Simulation summary

[r2SCAN meta-GGA] strontium scandium rhodium oxide (Sr₃ScRhO₆) (R-3c): low-frequency dielectric constant = 13.2
[r2SCAN meta-GGA] cesium niobium fluoride (Cs₂NbF₆) (P-3m1): mean phonon frequency ⟨ω⟩ for Cs atoms = 62 cm-1, mean phonon frequency ⟨ω⟩ for Nb atoms = 240 cm-1, mean phonon frequency ⟨ω⟩ for F atoms = 242 cm-1
[r²SCAN+rVV10] lutetium cadmium selenide (Lu₂CdSe₄) (Fd-3m), v_Se⁰ defect, μ_Se at the Se-rich limit: ΔE_f = 3.65 eV
[r²SCAN+D3(BJ)] Zr2VTe6 (C2/m), sheet, 1 layer: cleaving energy = 0.39 J m-2
[r2SCAN meta-GGA] SrAg₂Au intermetallic (Cmcm): average Sr Bader charge = 1.42 e, average Ag Bader charge = -0.31 e, average Au Bader charge = -0.79 e
[r2SCAN meta-GGA] SrZnC (C2/m): average Bader volume of Sr = 20.3 Å^3, average Bader volume of Zn = 27.0 Å^3, average Bader volume of C = 19.3 Å^3
[r²SCAN+U+rVV10] gadolinium copper oxide (GdCuO₂) (R-3m): modulation period of the spiral spin structure = 11 Å, angular deviation δθ from collinearity for the nearest twisted spin pair in the magnetic spiral = 61 deg, spin-spiral rotation angle per unit length = 332 ° per nm
[r2SCAN meta-GGA] LaPdCuGa2 (P4/nmm): Pd quadrupolar coupling magnitude = 13.8 MHz, highest Pd NQR frequency = 4.15 MHz, EFG V_zz (Cu) = 1.24 ×10²¹ V/m², EFG asymmetry parameter η at the Cu site = 0.00, Cu quadrupolar coupling magnitude = 6.59 MHz, highest Cu NQR frequency = 3.29 MHz
[PBEsol + spin-orbit coupling] Ta3Sn (Pm-3n): relative increase in electrical resistivity with temperature at 300 K = 0.35 % per K, ρ(77 K) = 36 uOhm cm, 8 nm wire resistivity at 300 K along the best of three axes = 180 uOhm cm, electronic mean free path λ at T = 300 K weighted by contribution to the current = 0.71 nm, transport relaxation time τ_tr (Drude model, 300 K) = 2.2 fs, electronic heat conductivity λ_e at 300 K by the Wiedemann–Franz–Lorenz law = 4.2 W/mK
[r2SCAN meta-GGA] Sn₃GeMo₄O₁₆ (Pm): crystallographic density D_x = 4.21 g/cc, formation energy with respect to competing phases = 126 meV atom⁻¹, energy of cohesion = 5.26 eV per atom
[r²SCAN+U] gamma-NaFeO₂: average Na Bader charge = 0.88 e, average Fe Bader charge = 1.78 e, average O Bader charge = -1.33 e
[r2SCAN meta-GGA] Be–a-Al₂O₃ interface (remark: a learned potential made the glass): Φ_m of the separated electrode = 4.172 eV, unrelaxed work of adhesion = 2.410 J m-2
[r²SCAN+U] CaCu3Co4O12 (Im-3): Ca RMS displacement per axis at 0 K = 0.047 Å, Cu RMS displacement per axis at 0 K = 0.035 Å, Co RMS displacement per axis at 0 K = 0.033 Å, O RMS displacement per axis at 0 K = 0.052 Å
[r2SCAN meta-GGA] LaRh₃Pd₂ intermetallic (P6/mmm): real dielectric function ε_1(633 nm) = -11, ε″(633 nm) = 23
[r²SCAN+rVV10] lanthanum yttrium magnesium telluride (La₄Y₃MgTe₈) (R-3m): Te 5p electron count per atom (filled states) = 4.5, Te 5p-band center vs. E_F (occupied states) = -4.25 eV
[r²SCAN+rVV10] C₅H₄N₂O₄Zn (P2₁/c): effective electron mass in the c direction = 5.9 m₀